Pd5CdP (space group P4/mmm)
functional: r²SCAN
optical absorption per unit volume of a small spherical particle in water between 400 and 700 nm: 17 μm²/μm³
optical absorption per unit volume of a small spherical particle in water between 700 and 1350 nm: 4.8 μm²/μm³

BiRh2Sb (space group P-6m2)
functional: r²SCAN
optical absorption per unit volume of a small spherical particle in water between 400 and 700 nm: 21 μm²/μm³
optical absorption per unit volume of a small spherical particle in water between 700 and 1350 nm: 5.3 μm²/μm³

BiBeNb (space group Cmcm)
functional: r2SCAN+rVV10
optical absorption per unit volume of a small spherical particle in water between 400 and 700 nm: 11 μm²/μm³
optical absorption per unit volume of a small spherical particle in water between 700 and 1350 nm: 5.5 μm²/μm³

AlZn2BaSi (space group Imm2)
functional: r²SCAN
optical absorption per unit volume of a small spherical particle in water between 400 and 700 nm: 11 μm²/μm³
optical absorption per unit volume of a small spherical particle in water between 700 and 1350 nm: 6.7 μm²/μm³

Sc6PdZn5 (space group Cmmm)
functional: r²SCAN
optical absorption per unit volume of a small spherical particle in water between 400 and 700 nm: 20 μm²/μm³
optical absorption per unit volume of a small spherical particle in water between 700 and 1350 nm: 8.5 μm²/μm³

ScCu3Ge2 (space group C2/m)
functional: r²SCAN
optical absorption per unit volume of a small spherical particle in water between 400 and 700 nm: 15 μm²/μm³
optical absorption per unit volume of a small spherical particle in water between 700 and 1350 nm: 4.8 μm²/μm³

Cu4Zr3Si4 (space group Immm)
functional: r²SCAN
optical absorption per unit volume of a small spherical particle in water between 400 and 700 nm: 14 μm²/μm³
optical absorption per unit volume of a small spherical particle in water between 700 and 1350 nm: 5.9 μm²/μm³

SrGaGe3 (space group P21/m)
functional: r²SCAN
optical absorption per unit volume of a small spherical particle in water between 400 and 700 nm: 10 μm²/μm³
optical absorption per unit volume of a small spherical particle in water between 700 and 1350 nm: 5.3 μm²/μm³

AlTi4CN2 (space group P63/mmc)
functional: r²SCAN
optical absorption per unit volume of a small spherical particle in water between 400 and 700 nm: 16 μm²/μm³
optical absorption per unit volume of a small spherical particle in water between 700 and 1350 nm: 3.6 μm²/μm³

Sn2AgCa8 (space group C2/m)
functional: r²SCAN
optical absorption per unit volume of a small spherical particle in water between 400 and 700 nm: 26 μm²/μm³
optical absorption per unit volume of a small spherical particle in water between 700 and 1350 nm: 7.7 μm²/μm³

Ti2GeSi (space group P21/m)
functional: r²SCAN
optical absorption per unit volume of a small spherical particle in water between 400 and 700 nm: 16 μm²/μm³
optical absorption per unit volume of a small spherical particle in water between 700 and 1350 nm: 5.2 μm²/μm³

PtTi3N (space group R-3c)
functional: r²SCAN
optical absorption per unit volume of a small spherical particle in water between 400 and 700 nm: 13 μm²/μm³
optical absorption per unit volume of a small spherical particle in water between 700 and 1350 nm: 5.0 μm²/μm³

Nb5TaC6 (space group C2/m)
functional: r²SCAN
optical absorption per unit volume of a small spherical particle in water between 400 and 700 nm: 21 μm²/μm³
optical absorption per unit volume of a small spherical particle in water between 700 and 1350 nm: 5.8 μm²/μm³

Al4GaBa2Si3 (space group P-4m2)
functional: r²SCAN
optical absorption per unit volume of a small spherical particle in water between 400 and 700 nm: 12 μm²/μm³
optical absorption per unit volume of a small spherical particle in water between 700 and 1350 nm: 4.9 μm²/μm³

Ba3Li4Sb4 (space group Immm)
functional: r2SCAN+rVV10
optical absorption per unit volume of a small spherical particle in water between 400 and 700 nm: 5.8 μm²/μm³
optical absorption per unit volume of a small spherical particle in water between 700 and 1350 nm: 1.6 μm²/μm³

TlCdSb (space group Pnma)
functional: r2SCAN+rVV10
optical absorption per unit volume of a small spherical particle in water between 400 and 700 nm: 7.9 μm²/μm³
optical absorption per unit volume of a small spherical particle in water between 700 and 1350 nm: 2.6 μm²/μm³